Q: What does rev-vdW-DF2 give for C [No. 166] (+2.4% (0001) biaxial strain)?
A: The lattice strain perpendicular to the (0001) planes is 0.649 %.

Task: estimate the DFT-PBEsol result for SrGaGeH [No. 156] (+1% (0001) biaxial strain).
Answer: lattice strain perpendicular to the (0001) planes -0.669 %

Task: estimate the DFT-PBEsol result for wurtzite BP [P63mc] (-1% biaxial strain in the (0001) plane).
Answer: lattice strain perpendicular to the (0001) planes 0.128 %

Task: estimate the DFT-PBEsol result for CaCN$_2$ [No. 166] (-0.75% (0001) biaxial strain).
Answer: lattice strain perpendicular to the (0001) planes 0.404 %